First-principles data

Crystal; Space group; Theory; Result
Ba₂Au; Amm2, orthorhombic; DFT-r2SCAN; "cell volume V 266.9 Å³; number of formula units Z 2"
Ac₄Cu₄O₄SeS₃; I4mm, tetragonal; DFT-HSE06; "cell volume V (Z = 2) 593.8 Å³; volume per atom 18.56 Å³"